First-principles data

According to r2SCAN, Hg3Sb2 (Pn-3m) has a volume of the conventional unit cell of 318.4 Å³ and a number of formula units Z of 2.
At the r2SCAN level, Hg2InBi5 (Cm) shows a volume of the conventional unit cell (Z = 2) of 499.5 Å³.